Simulation summary

HfSiO4 (I41/amd), W migration by the interstitial mechanism, zircon-type, charge +2, unpaired electrons: 2
functional: HSE06
migration barrier E_m in the [0 0 1] direction: 1.18 eV

YOF, V(O) migration, rhombohedral, q=+2
functional: RPA+ on HSE06's orbitals
remark: not checked against measurements
migration barrier for the shortest hop (2.78 Å): 0.88 eV

AlLaO3, N interstitial migration, rhombohedral, q=-1
functional: r2SCAN
remark: this method missed its lab check
migration barrier in all three dimensions: 1.17 eV

ZnO, Ga interstitial migration, wurtzite, q=+3
functional: HSE06
remark: In r2SCAN a form with the displaced host atom further from the guest, or the host further rearranged, lies up to 0.3 eV below the lowest compact form; this method missed its lab check
diffusion barrier in the (0 0 1) plane: 1.40 eV